First-principles data

PBEsol, harmonic predicts that Be3 K1 Na2 Sb3 [P-62m] (element: Na) has a ratio of the lowest phonon gap's upper edge to its lower (1 if there is no gap) by PBEsol of 1.37, a zero-point energy by PBEsol of 39.8 meV per atom, a vibrational entropy at 298 K by PBEsol of 303.3 J/(mol K), a mean frequency of Na's vibrations by PBEsol of 105 cm⁻¹, a mean force constant of Na by PBEsol of 16 N/m and a root-mean-square displacement of Na along one axis at 0 K by PBEsol of 0.0851 Å.
PBEsol, harmonic predicts that CsYZnTe3 [Cmcm] (element: Cs) has a ratio of the lowest phonon gap's upper edge to its lower (1 if there is no gap) by PBEsol of 1, a zero-point energy by PBEsol of 18.2 meV per atom, a vibrational entropy at 298 K by PBEsol of 285.6 J/(mol K), a mean frequency of Cs's vibrations by PBEsol of 50 cm⁻¹, a mean force constant of Cs by PBEsol of 21 N/m and a root-mean-square displacement of Cs along one axis at 0 K by PBEsol of 0.0533 Å.
PBEsol, harmonic predicts that La1 Rb1 S2 [R-3m] has a ratio of the lowest phonon gap's upper edge to its lower (1 if there is no gap) by PBEsol of 1.17, a zero-point energy by PBEsol of 26.5 meV per atom and a vibrational entropy at 298 K by PBEsol of 152.4 J/(mol K).
PBEsol, harmonic gives Lu1 O6 Y3 [R-3] a ratio of the lowest phonon gap's upper edge to its lower (1 if there is no gap) by PBEsol of 1, a zero-point energy by PBEsol of 58.3 meV per atom, a vibrational entropy at 298 K by PBEsol of 209 J/(mol K) and a harmonic heat capacity at 298 K by PBEsol of 202 J/(mol K).
PBEsol, harmonic predicts that inverse perovskite Sc3InN has a ratio of the lowest phonon gap's upper edge to its lower (1 if there is no gap) by PBEsol of 1.26, a zero-point energy by PBEsol of 46.4 meV per atom and a vibrational entropy at 298 K by PBEsol of 126.5 J/(mol K).
PBEsol, harmonic gives In3 Ni2 [P-3m1] a ratio of the lowest phonon gap's upper edge to its lower (1 if there is no gap) by PBEsol of 1, a zero-point energy by PBEsol of 25.7 meV per atom and a vibrational entropy at 298 K by PBEsol of 187.5 J/(mol K).
PBEsol, harmonic predicts that Fe1 Ni2 P2 [P-4m2] has a ratio of the lowest phonon gap's upper edge to its lower (1 if there is no gap) by PBEsol of 1.24, a zero-point energy by PBEsol of 48.7 meV per atom, a vibrational entropy at 298 K by PBEsol of 120.0 J/(mol K) and a harmonic heat capacity at 298 K by PBEsol of 107.5 J/(mol K).
PBEsol, harmonic predicts that Br4 La3 Lu1 O4 [P4mm] has a ratio of the lowest phonon gap's upper edge to its lower (1 if there is no gap) by PBEsol of 1.43, a zero-point energy by PBEsol of 38.6 meV per atom, a vibrational entropy at 298 K by PBEsol of 397 J/(mol K) and a harmonic heat capacity at 298 K by PBEsol of 268 J/(mol K).
PBEsol, harmonic predicts that Al1 Na1 S4 Si1 [I-4] has a ratio of the lowest phonon gap's upper edge to its lower (1 if there is no gap) by PBEsol of 1.03, a zero-point energy by PBEsol of 48.3 meV per atom and a vibrational entropy at 298 K by PBEsol of 194.6 J/(mol K).
PBEsol, harmonic predicts that Au1 Br3 Rb1 [I4/mmm] has a ratio of the lowest phonon gap's upper edge to its lower (1 if there is no gap) by PBEsol of 1.19, a zero-point energy by PBEsol of 14.6 meV per atom, a vibrational entropy at 298 K by PBEsol of 285.5 J/(mol K) and a harmonic heat capacity at 298 K by PBEsol of 122.5 J/(mol K).
PBEsol, harmonic predicts that As1 Ni2 Sn1 [P-6m2] (element: Sn) has a ratio of the lowest phonon gap's upper edge to its lower (1 if there is no gap) by PBEsol of 1.16, a zero-point energy by PBEsol of 30.4 meV per atom, a vibrational entropy at 298 K by PBEsol of 135.2 J/(mol K), a harmonic heat capacity at 298 K by PBEsol of 94.0 J/(mol K), a mean frequency of Sn's vibrations by PBEsol of 136 cm⁻¹ and a root-mean-square displacement of Sn along one axis at 298 K by PBEsol of 0.082 Å.
PBEsol, harmonic predicts that Ba1 Hf2 O6 Ra1 [Fm-3m] has a ratio of the lowest phonon gap's upper edge to its lower (1 if there is no gap) by PBEsol of 1.14, a zero-point energy by PBEsol of 50.5 meV per atom and a vibrational entropy at 298 K by PBEsol of 267 J/(mol K).
PBEsol, harmonic predicts that N1 Sb1 Th1 [P4/nmm] has a ratio of the lowest phonon gap's upper edge to its lower (1 if there is no gap) by PBEsol of 1.68, a zero-point energy by PBEsol of 40.2 meV per atom and a vibrational entropy at 298 K by PBEsol of 97.2 J/(mol K).
PBEsol, harmonic predicts that Ca1 N2 [I4/mmm] has a ratio of the lowest phonon gap's upper edge to its lower (1 if there is no gap) by PBEsol of 3.41, a zero-point energy by PBEsol of 70.6 meV per atom and a vibrational entropy at 298 K by PBEsol of 63.0 J/(mol K).
PBEsol, harmonic predicts that ordered Sr0.5Ca2.5P2 [P-3m1] (element: Sr) has a ratio of the lowest phonon gap's upper edge to its lower (1 if there is no gap) by PBEsol of 1, a zero-point energy by PBEsol of 33.4 meV per atom, a vibrational entropy at 298 K by PBEsol of 160.0 J/(mol K), a mean frequency of Sr's vibrations by PBEsol of 98 cm⁻¹, a mean force constant of Sr by PBEsol of 57 N/m and a root-mean-square displacement of Sr along one axis at 0 K by PBEsol of 0.0472 Å.
PBEsol, harmonic gives Be1 Na2 O2 [Ibam] a ratio of the lowest phonon gap's upper edge to its lower (1 if there is no gap) by PBEsol of 1, a zero-point energy by PBEsol of 69.8 meV per atom and a vibrational entropy at 298 K by PBEsol of 91.5 J/(mol K).
PBEsol, harmonic gives Pt1 Tm1 Zn4 [P6_3/mmc] a ratio of the lowest phonon gap's upper edge to its lower (1 if there is no gap) by PBEsol of 1, a zero-point energy by PBEsol of 24.2 meV per atom and a vibrational entropy at 298 K by PBEsol of 241.8 J/(mol K).
PBEsol, harmonic predicts that Al1 Mo1 Ti2 [Fm-3m] has a ratio of the lowest phonon gap's upper edge to its lower (1 if there is no gap) by PBEsol of 1.14, a zero-point energy by PBEsol of 41.2 meV per atom, a vibrational entropy at 298 K by PBEsol of 105.2 J/(mol K) and a harmonic heat capacity at 298 K by PBEsol of 90.0 J/(mol K).
PBEsol, harmonic predicts that BaOs4Sb12 [Im-3] (element: Ba) has a ratio of the lowest phonon gap's upper edge to its lower (1 if there is no gap) by PBEsol of 1, a zero-point energy by PBEsol of 24.4 meV per atom, a vibrational entropy at 298 K by PBEsol of 656 J/(mol K), a harmonic heat capacity at 298 K by PBEsol of 408 J/(mol K), a mean frequency of Ba's vibrations by PBEsol of 81 cm⁻¹ and a root-mean-square displacement of Ba along one axis at 298 K by PBEsol of 0.103 Å.
PBEsol, harmonic predicts that Au1 H2 Zr2 [I4/mmm] (element: Au) has a ratio of the lowest phonon gap's upper edge to its lower (1 if there is no gap) by PBEsol of 1.12, a zero-point energy by PBEsol of 96.4 meV per atom, a vibrational entropy at 298 K by PBEsol of 130.0 J/(mol K), a harmonic heat capacity at 298 K by PBEsol of 79.0 J/(mol K), a mean frequency of Au's vibrations by PBEsol of 64 cm⁻¹ and a root-mean-square displacement of Au along one axis at 298 K by PBEsol of 0.130 Å.
PBEsol, harmonic predicts that half-Heusler LiMgSb [F-43m] has a ratio of the lowest phonon gap's upper edge to its lower (1 if there is no gap) by PBEsol of 1.54, a zero-point energy by PBEsol of 35.9 meV per atom and a vibrational entropy at 298 K by PBEsol of 93.9 J/(mol K).
PBEsol, harmonic gives Ca1 Ge1 Pt1 [I4_1md] a ratio of the lowest phonon gap's upper edge to its lower (1 if there is no gap) by PBEsol of 1.3, a zero-point energy by PBEsol of 25.6 meV per atom and a vibrational entropy at 298 K by PBEsol of 118.2 J/(mol K).
PBEsol, harmonic gives M-YNbO4 a ratio of the lowest phonon gap's upper edge to its lower (1 if there is no gap) by PBEsol of 1.05, a zero-point energy by PBEsol of 67.6 meV per atom and a vibrational entropy at 298 K by PBEsol of 113.4 J/(mol K).
PBEsol, harmonic predicts that RuOsB2 [Imm2] (element: Ru) has a ratio of the lowest phonon gap's upper edge to its lower (1 if there is no gap) by PBEsol of 1.61, a zero-point energy by PBEsol of 73.2 meV per atom, a vibrational entropy at 298 K by PBEsol of 67.2 J/(mol K), a mean frequency of Ru's vibrations by PBEsol of 244 cm⁻¹, a mean force constant of Ru by PBEsol of 390 N/m and a root-mean-square displacement of Ru along one axis at 0 K by PBEsol of 0.0275 Å.
PBEsol, harmonic gives Li3 Sb2 Y1 [P-3m1] (element: Sb) a ratio of the lowest phonon gap's upper edge to its lower (1 if there is no gap) by PBEsol of 1.2, a zero-point energy by PBEsol of 39.2 meV per atom, a vibrational entropy at 298 K by PBEsol of 183.0 J/(mol K), a mean frequency of Sb's vibrations by PBEsol of 105 cm⁻¹, a mean force constant of Sb by PBEsol of 94 N/m and a root-mean-square displacement of Sb along one axis at 0 K by PBEsol of 0.039 Å.
PBEsol, harmonic gives Ba1 F1 N1 Sr1 [R3m] a ratio of the lowest phonon gap's upper edge to its lower (1 if there is no gap) by PBEsol of 1, a zero-point energy by PBEsol of 31.4 meV per atom, a vibrational entropy at 298 K by PBEsol of 140.0 J/(mol K) and a harmonic heat capacity at 298 K by PBEsol of 93.2 J/(mol K).
PBEsol, harmonic predicts that half-Heusler ZrPdPb [F-43m] has a ratio of the lowest phonon gap's upper edge to its lower (1 if there is no gap) by PBEsol of 1.26, a zero-point energy by PBEsol of 25.6 meV per atom and a vibrational entropy at 298 K by PBEsol of 112.8 J/(mol K).
PBEsol, harmonic predicts that Ag1 Rb1 Se1 [P4/nmm] (element: Ag) has a ratio of the lowest phonon gap's upper edge to its lower (1 if there is no gap) by PBEsol of 1, a zero-point energy by PBEsol of 15.7 meV per atom, a vibrational entropy at 298 K by PBEsol of 151.8 J/(mol K), a mean frequency of Ag's vibrations by PBEsol of 62 cm⁻¹, a mean force constant of Ag by PBEsol of 31 N/m and a root-mean-square displacement of Ag along one axis at 0 K by PBEsol of 0.0574 Å.
PBEsol, harmonic gives Ga4 Rh3 Ru1 [Im-3m] a ratio of the lowest phonon gap's upper edge to its lower (1 if there is no gap) by PBEsol of 1, a zero-point energy by PBEsol of 31.6 meV per atom, a vibrational entropy at 298 K by PBEsol of 255.2 J/(mol K) and a harmonic heat capacity at 298 K by PBEsol of 188.0 J/(mol K).
PBEsol, harmonic predicts that B2 Be2 Nb1 [I4/mmm] has a ratio of the lowest phonon gap's upper edge to its lower (1 if there is no gap) by PBEsol of 1.54, a zero-point energy by PBEsol of 90.6 meV per atom, a vibrational entropy at 298 K by PBEsol of 56.5 J/(mol K) and a harmonic heat capacity at 298 K by PBEsol of 79.5 J/(mol K).
PBEsol, harmonic predicts that La4O2N2Se [R3m] has a ratio of the lowest phonon gap's upper edge to its lower (1 if there is no gap) by PBEsol of 1.05, a zero-point energy by PBEsol of 40.6 meV per atom and a vibrational entropy at 298 K by PBEsol of 266.4 J/(mol K).
PBEsol, harmonic predicts that Ge2 Pd2 Sc1 [I4/mmm] (element: Ge) has a ratio of the lowest phonon gap's upper edge to its lower (1 if there is no gap) by PBEsol of 1.26, a zero-point energy by PBEsol of 28.1 meV per atom, a vibrational entropy at 298 K by PBEsol of 184.0 J/(mol K), a mean frequency of Ge's vibrations by PBEsol of 182 cm⁻¹, a mean force constant of Ge by PBEsol of 168 N/m and a root-mean-square displacement of Ge along one axis at 0 K by PBEsol of 0.0427 Å.